DFT results

Pd5Ge in C2/m / r2SCAN meta-GGA / resistivity–mean free path product along the worst axis 13.9 ×10⁻¹⁶ Ω m²
pyrite-type MgSe2 in Pa-3, Br on Se's site, in the growth that favours it most / r²SCAN with HSE06 band edges / defect formation enthalpy with the Fermi energy at midgap 1.24 eV